antifluorite dipotassium telluride (under uniaxial strain of +1.5% in the [001] direction) was studied in DFT-LDA, where its energy relative to the unstrained cell equals 0.394 meV/atom and its uniaxial stress, positive in tension equals 0.299 GPa.